DFT results

| crystal | space group | system | functional | remark | result |
|---|---|---|---|---|---|
| tetragonal GaAlSb$_{2}$ | I-42d, #122 | holes | HSE06 + spin-orbit coupling | - | highest power factor over relaxation time (with a coefficient of at least 100 microvolt per K, 600 K) 15 ×10¹⁰ W/(m K² s); highest power factor over relaxation time (with a coefficient of at least 100 microvolt per K, 900 K) 33 ×10¹⁰ W/(m K² s) |
| SrCaZnAsP | Cmc21 | holes | HSE06 + spin-orbit coupling | - | highest power factor over relaxation time (600 K) 17 ×10¹⁰ W/(m K² s); highest power factor over relaxation time (900 K) 32 ×10¹⁰ W/(m K² s) |
| tetragonal Cs$_{2}$HgF$_{4}$ | I4/mmm, #139 | conduction electrons | HSE06 + spin-orbit coupling | - | highest power factor over relaxation time (300 K) 3.2 ×10¹⁰ W/(m K² s); highest power factor over relaxation time (600 K) 8.8 ×10¹⁰ W/(m K² s); highest power factor over relaxation time (900 K) 16 ×10¹⁰ W/(m K² s) |
| rhombohedral AgAu$_{3}$S$_{2}$ | R-3m, #166 | holes | r2SCAN + spin-orbit coupling | - | highest power factor over relaxation time (300 K) 15 ×10¹⁰ W/(m K² s); highest power factor over relaxation time (600 K) 39 ×10¹⁰ W/(m K² s); highest power factor over relaxation time (900 K) 58 ×10¹⁰ W/(m K² s) |
| Ba3Ga3TaSi2O14 | P321 | electrons | r2SCAN + spin-orbit coupling | - | highest power factor over relaxation time (with a coefficient of at least 100 microvolt per K, 300 K) 3.8 ×10¹⁰ W/(m K² s) |
| CdP2 | Pna21 | holes | HSE06 + spin-orbit coupling | - | highest power factor over relaxation time (300 K) 18 ×10¹⁰ W/(m K² s); highest power factor over relaxation time (600 K) 49 ×10¹⁰ W/(m K² s); highest power factor over relaxation time (900 K) 68 ×10¹⁰ W/(m K² s) |
| tetragonal Ag$_{2}$CuAsS$_{4}$ | I-4, #82 | holes | r2SCAN + spin-orbit coupling | The undoped crystal's own electrons and holes change the coefficient by 10 μV/K or more up to 10¹⁸ per cm³ at 600 K and up to 10¹⁹ at 900 K, and the second set's often at heavier doping and lower temperature too. Those values, of which some even have their sign reversed, hang on the gap, and on giving electrons and holes the same relaxation time. r2SCAN usually makes a gap too narrow. HSE06 gives these bands a gap of 1.34 eV | highest power factor over relaxation time (300 K) 25 ×10¹⁰ W/(m K² s); highest power factor over relaxation time (600 K) 55 ×10¹⁰ W/(m K² s); highest power factor over relaxation time (900 K) 67 ×10¹⁰ W/(m K² s) |
| orthorhombic Y$_{2}$Mo$_{3}$O$_{12}$ (yttrium molybdate) | Pba2, #32 | conduction electrons | HSE | - | highest power factor over relaxation time (300 K) 4.7 ×10¹⁰ W/(m K² s); highest power factor over relaxation time (600 K) 7.1 ×10¹⁰ W/(m K² s); highest power factor over relaxation time (900 K) 7.4 ×10¹⁰ W/(m K² s) |
| trigonal BaAg$_{2}$S$_{2}$ | P-3m1, #164 | conduction electrons | r2SCAN + spin-orbit coupling | - | highest power factor over relaxation time (300 K) 1.8 ×10¹⁰ W/(m K² s); highest power factor over relaxation time (600 K) 5.0 ×10¹⁰ W/(m K² s); highest power factor over relaxation time (900 K) 9.0 ×10¹⁰ W/(m K² s) |
| trigonal SrMg$_{2}$BiSb | P3m1, #156 | holes | HSE06 + spin-orbit coupling | - | highest power factor over relaxation time (300 K) 3.8 ×10¹⁰ W/(m K² s); highest power factor over relaxation time (600 K) 12 ×10¹⁰ W/(m K² s); highest power factor over relaxation time (900 K) 21 ×10¹⁰ W/(m K² s) |
| YZrF7 | P21 | holes | HSE06 + spin-orbit coupling | The holes are so heavy that they may hop rather than move in bands, which the calculation assumes | highest power factor over relaxation time (300 K) 3.5 ×10¹⁰ W/(m K² s); highest power factor over relaxation time (600 K) 3.3 ×10¹⁰ W/(m K² s); highest power factor over relaxation time (900 K) 3.9 ×10¹⁰ W/(m K² s) |
| tetragonal AgBiOS | P4/nmm, #129 | holes | r2SCAN + spin-orbit coupling | The undoped crystal's own electrons and holes change the coefficient by 10 μV/K or more up to 10¹⁸ per cm³ at 600 K and up to 10¹⁹ at 900 K, and the second set's often at heavier doping and lower temperature too. Those values, of which some even have their sign reversed, hang on the gap, and on giving electrons and holes the same relaxation time. r2SCAN usually makes a gap too narrow. HSE06 gives these bands a gap of 1.12 eV | highest power factor over relaxation time (300 K) 19 ×10¹⁰ W/(m K² s); highest power factor over relaxation time (600 K) 44 ×10¹⁰ W/(m K² s); highest power factor over relaxation time (900 K) 62 ×10¹⁰ W/(m K² s) |
| tetragonal Ga$_{2}$SiTe | I-42d, #122 | conduction electrons | r2SCAN + spin-orbit coupling | The undoped crystal's own electrons and holes change the coefficient by 10 μV/K or more up to 10¹⁸ per cm³ at 900 K, and the second set's often at heavier doping and lower temperature too. Those values hang on the gap, and on giving electrons and holes the same relaxation time. r2SCAN usually makes a gap too narrow. HSE06 gives these bands a gap of 1.28 eV | highest power factor over relaxation time (300 K) 24 ×10¹⁰ W/(m K² s); highest power factor over relaxation time (600 K) 75 ×10¹⁰ W/(m K² s); highest power factor over relaxation time (900 K) 140 ×10¹⁰ W/(m K² s) |
| CsClO4 | Pnma | holes | r2SCAN + spin-orbit coupling | The holes are so heavy that they may hop rather than move in bands, which the calculation assumes | highest power factor over relaxation time (300 K) 3.8 ×10¹⁰ W/(m K² s); highest power factor over relaxation time (600 K) 3.5 ×10¹⁰ W/(m K² s); highest power factor over relaxation time (900 K) 2.9 ×10¹⁰ W/(m K² s) |
| rhombohedral Bi2Te3 | R-3m | electrons | HSE06 + spin-orbit coupling | - | highest power factor over relaxation time (300 K) 6.1 ×10¹⁰ W/(m K² s); highest power factor over relaxation time (600 K) 10 ×10¹⁰ W/(m K² s); highest power factor over relaxation time (900 K) 25 ×10¹⁰ W/(m K² s) |
| monoclinic CrO$_{2}$F$_{2}$ (chromyl fluoride) | P2$_{1}$/c, #14 | holes | r2SCAN + spin-orbit coupling | The holes are so heavy that they may hop rather than move in bands, which the calculation assumes | highest power factor over relaxation time (600 K) 5.6 ×10¹⁰ W/(m K² s); highest power factor over relaxation time (900 K) 4.9 ×10¹⁰ W/(m K² s) |
| monoclinic LiB$_{2}$N$_{2}$H$_{11}$ | P2$_{1}$/c, #14 | conduction electrons | HSE06 + spin-orbit coupling | - | highest power factor over relaxation time (300 K) 14 ×10¹⁰ W/(m K² s); highest power factor over relaxation time (600 K) 28 ×10¹⁰ W/(m K² s); highest power factor over relaxation time (900 K) 38 ×10¹⁰ W/(m K² s) |
| tetragonal BeCdGe$_{2}$P$_{4}$ | I-4, #82 | holes | r2SCAN + spin-orbit coupling | - | highest power factor over relaxation time (300 K) 13 ×10¹⁰ W/(m K² s); highest power factor over relaxation time (600 K) 44 ×10¹⁰ W/(m K² s); highest power factor over relaxation time (900 K) 82 ×10¹⁰ W/(m K² s) |
| rhombohedral ScSb$_{3}$Te$_{6}$ | R-3m, #166 | holes | HSE06 + spin-orbit coupling | - | highest power factor over relaxation time (300 K) 19 ×10¹⁰ W/(m K² s); highest power factor over relaxation time (600 K) 31 ×10¹⁰ W/(m K² s); highest power factor over relaxation time (900 K) 36 ×10¹⁰ W/(m K² s) |
| monoclinic BaSb$_{3}$ | C2/m, #12 | conduction electrons | r2SCAN + spin-orbit coupling | The undoped crystal's own electrons and holes change the coefficient by 10 μV/K or more up to 10²⁰ per cm³ at 300 K, up to 10²¹ at 600 K and up to 10²¹ at 900 K, and the second set's often at heavier doping and lower temperature too. Those values, of which some even have their sign reversed, hang on the overlap, and on giving electrons and holes the same relaxation time. r2SCAN can close a real gap. HSE06 gives these bands no gap | highest power factor over relaxation time (300 K) 4.1 ×10¹⁰ W/(m K² s); highest power factor over relaxation time (600 K) 14 ×10¹⁰ W/(m K² s); highest power factor over relaxation time (900 K) 23 ×10¹⁰ W/(m K² s) |
| trigonal Sn$_{3}$As$_{2}$S$_{6}$ | P-3, #147 | conduction electrons | HSE06 + spin-orbit coupling | - | highest power factor over relaxation time (300 K) 34 ×10¹⁰ W/(m K² s); highest power factor over relaxation time (600 K) 73 ×10¹⁰ W/(m K² s); highest power factor over relaxation time (900 K) 99 ×10¹⁰ W/(m K² s) |
| orthorhombic Pb$_{2}$O$_{3}$ (lead sesquioxide) | Cmcm, #63 | holes | HSE06 + spin-orbit coupling | - | highest power factor over relaxation time (300 K) 20 ×10¹⁰ W/(m K² s); highest power factor over relaxation time (600 K) 43 ×10¹⁰ W/(m K² s); highest power factor over relaxation time (900 K) 57 ×10¹⁰ W/(m K² s) |
| cotunnite (PbCl2) | Pnma | holes | HSE06 + spin-orbit coupling | - | highest power factor over relaxation time (300 K) 14 ×10¹⁰ W/(m K² s); highest power factor over relaxation time (600 K) 29 ×10¹⁰ W/(m K² s); highest power factor over relaxation time (900 K) 36 ×10¹⁰ W/(m K² s) |
| Cu2BeSiSe4 | I-42m | holes | HSE06 + spin-orbit coupling | - | highest power factor over relaxation time (300 K) 8.1 ×10¹⁰ W/(m K² s); highest power factor over relaxation time (600 K) 31 ×10¹⁰ W/(m K² s); highest power factor over relaxation time (900 K) 59 ×10¹⁰ W/(m K² s) |